With r²SCAN, we obtain for B2 TiCo (Pm-3m) a site moments (Ti) of -0.27 μB and a site moments (Co) of 1.40 μB. Calculations on K4Y3PuSe8 (R-3m) with r2SCAN+rVV10 yield a theoretical band gap of 0.96 eV. With HSE, we obtain for Sr2PtH4 (I4/mmm) a lattice constant a of 3.842 Å, a lattice constant c of 14.04 Å, a density of 6.000 g/cm³ and a mean distance to the nearest neighbour of 2.093 Å. With r²SCAN, we obtain for HfTiZn (I4mm) an energy of formation of -0.18 eV per atom. With r²SCAN, we obtain for BiCdIrO6 (P-31c) a sizes of spin moments (with spin-orbit coupling, Ir) of 0.75 μB. With r²SCAN, we obtain for SrMg11Ni (C2/m) a states at the Fermi level of 0.58 per eV per atom. With HSE, we obtain for a random mixed crystal of Ge0.333Si2.667N4 (P63/m) a theoretical band gap with spin-orbit coupling of 5.63 eV and a theoretical least direct gap of 5.83 eV. With r²SCAN, we obtain for LiMgPdSn-type VFeCoSi an energy of formation of -0.41 eV per atom. Calculations on the (0001) surface of Y2Ni12P7 (P-6) (ending in YNi6P3 over YNi6P4) with r²SCAN yield a work function of 4.43 eV. With r²SCAN, we obtain for NbCoNi2 (P4/mmm) a nearest neighbours (Nb–Co) of 2.52 Å and a nearest neighbours (Ni–Ni) of 2.52 Å. Calculations on NiInSe2 (Cc) with r²SCAN yield a magnetisation of 0.12 T and a spin polarisation at Fermi level of -98 %. With r²SCAN, we obtain for ordered MnCoNiIn0.5Al0.5 (P-4m2) an interband ε2 (3 eV) of 15 and an interband ε2 (5 eV) of 7.1. Calculations on BeCd2ZnS4 (R3m) with PET-MAD-S 1.6 (machine-learned potential) yield an energy of formation of -0.89 eV per atom. Calculations on ordered CdSe0.75S0.25 (Pmn21) with r2SCAN+rVV10 and r2SCAN yield an elastic constant (C44) of 12.4 GPa, an elastic constant (C55) of 12.5 GPa and an elastic constant (C66) of 13.5 GPa. Calculations on a neutral missing titanium atom in Ti3AlN (Pm-3m) (in the titanium-rich limit) with r²SCAN yield a defect formation energy of 1.62 eV. Calculations on Sc5Ga2Te (I4/mcm) with r²SCAN yield a net spin moment (with spin-orbit coupling) of 3.09 μB per formula unit. Calculations on W3Se6S4 (C2) with r2SCAN+rVV10 yield a density of 6.35 g/cm³, an energy above competing phases of 26 meV/atom and a cohesive energy of 4.67 eV/atom. With r2SCAN+rVV10, we obtain for TmGaTe2 (R-3m) a bulk modulus of 36 GPa. With r²SCAN, we obtain for Mg2Fe3P (R-3m) a resistivity times mean free path along worst axis of 23.9 ×10⁻¹⁶ Ω m². Calculations on a (110) slab of AgGaSeS (Cc) (outermost layer S, subsurface Ga, from the bulk band edges) with HSE yield a surface ionization energy of 6.45 eV. Calculations on a random mixed crystal of Ba1.3Ca0.7CuO3 (Immm) with r²SCAN yield a mean nearest neighbour distances (Ba–O) of 2.72 Å and a mean nearest neighbour distances (Ca–O) of 2.56 Å. With HSE06+SOC, we obtain for Bi3ScO7 (C2221) a undoped Seebeck coefficient with scattering by density of states (300 K) of -42 μV/K, a undoped Seebeck coefficient with scattering by density of states (600 K) of -21 μV/K and a undoped Seebeck coefficient with scattering by density of states (900 K) of -27 μV/K. Calculations on NbPd2Cu (P4/mmm) with r²SCAN yield a lowest optical phonon at the zone centre (negative if imaginary) of 104.5 cm⁻¹. Calculations on Sc2WO6 (P321) with r²SCAN yield a theoretical least direct gap of 3.61 eV and a theoretical band gap with spin-orbit coupling of 3.44 eV.